orthorhombic LiAl5As4Te2 (Pmc2_1, no. 26) / r²SCAN+rVV10 / unit cell volume 593.0 Å³ / number of formula units Z 2
triclinic Cs6Pb5GaBr18 (P-1, no. 2) / r²SCAN+rVV10 / unit cell volume 2303 Å³ / number of atoms in the cell 60
orthorhombic RbKS (Pnma, no. 62) / HSE12s / unit cell volume (Z = 4) 391.4 Å³
HfGeSe4 (I41/a) / SevenNet-l3i5 (machine-learned potential) / unit cell volume (Z = 4) 566.7 Å³
rhombohedral Na2MnSnCl6 (R3, no. 146) / PBEsol / unit cell volume (hexagonal axes, Z = 3) 746.2 Å³
SnPb2S3 (P-3m1) / MACE-MPA-0 (machine-learned potential) / unit cell volume 158.9 Å³ / number of formula units Z 1
cubic Laves phase ZrV2 / HSEsol / unit cell volume 407.5 Å³ / number of formula units Z 8
trigonal Nb2Si4C3Ge3 (P3m1, no. 156) / PBEsol / unit cell volume 196.1 Å³ / number of atoms in the cell 12
rhombohedral RbLaSe2 (R-3m, no. 166) / r²SCAN+rVV10 / unit cell volume (hexagonal axes, 12 atoms) 403.6 Å³
Mn3Fe2N3 (I4/mmm) / r2SCAN / unit cell volume 166.4 Å³ / number of formula units Z 2 / volume per atom 10.40 Å³
hexagonal Ir11Ni (P-6m2, no. 187) / GFN1-xTB (tight binding) / unit cell volume 182.3 Å³ / number of atoms in the cell 12
orthorhombic YNi4Ge (Cmmm, no. 65) / HSEsol / unit cell volume (12 atoms) 160.1 Å³
tetragonal Sc2CO (I4_1/amd, no. 141) / r2SCAN / unit cell volume 190.2 Å³ / number of formula units Z 4
monoclinic BaGeSe3 (P2_1/c, no. 14) / r²SCAN+rVV10 / unit cell volume (40 atoms) 1186 Å³
tetragonal LiAlO2 (I-42d, no. 122) / r2SCAN / unit cell volume (Z = 4) 161.0 Å³ / volume per atom 10.06 Å³
half-Heusler ZrNiSn / revPBE+D3 / unit cell volume (Z = 4) 222.5 Å³
rhombohedral Cd3Hg2S5 (R3m, no. 160) / PET-MAD-S 1.6 (machine-learned potential) / unit cell volume (hexagonal axes) 770.6 Å³ / number of formula units Z 3 / volume per atom 25.69 Å³
hexagonal CeCuPb (P6_3/mmc, no. 194) / r2SCAN / unit cell volume (Z = 2) 151.3 Å³ / volume per atom 25.21 Å³
InGaAsSb (P2221) / r2SCAN / unit cell volume 229.6 Å³ / number of formula units Z 2
orthorhombic Sr2ZrSe4 (Pbca, no. 61) / r2SCAN / unit cell volume 838.3 Å³ / number of atoms in the cell 28
cubic Ba2ZnSbO6 (Fm-3m, no. 225) / SevenNet-0 (machine-learned potential) / unit cell volume (40 atoms) 570.1 Å³ / volume per atom 14.25 Å³
monoclinic Ag2HgGeS3Te (Cm, no. 8) / r²SCAN0 / unit cell volume 397.8 Å³ / number of formula units Z 2 / volume per atom 24.86 Å³
cubic Na3TaS4 (P-43m, no. 215) / HSE06 / unit cell volume (Z = 1) 331.0 Å³
rock-salt RbF (Fm-3m, no. 225) / PET-OMat-S+D3(BJ) (machine-learned potential) / unit cell volume (Z = 4) 182.1 Å³ / volume per atom 22.76 Å³
monoclinic PtPdZn4 (C2/m, no. 12) / r2SCAN / unit cell volume 168.2 Å³ / number of atoms in the cell 12 / volume per atom 14.02 Å³
α-Hf / MACE-MPA-0 (machine-learned potential) / unit cell volume 44.85 Å³ / number of atoms in the cell 2
orthorhombic Al5NP3As (Imm2, no. 44) / rMS-RPBEl / unit cell volume (20 atoms) 375.0 Å³
orthorhombic Ag2MgGeS2Te2 (Fmm2, no. 42) / r²SCAN+SOC / unit cell volume 857.1 Å³ / number of atoms in the cell 32 / volume per atom 26.78 Å³
monoclinic ordered Mg0.5Zn0.5Se0.75S0.25 (Pc, no. 7) / PET-OMat-S+D3(BJ) (machine-learned potential) / unit cell volume (16 atoms) 374.0 Å³
cubic LiAgO (F-43m, no. 216) / SOGGA / unit cell volume (12 atoms) 148.1 Å³
tetragonal Ga5P3As2 (I-4m2, no. 119) / LDA / unit cell volume 413.5 Å³ / number of formula units Z 2
orthorhombic Tb2SnS5 (Pbam, no. 55) / r2SCAN / unit cell volume (Z = 2) 335.4 Å³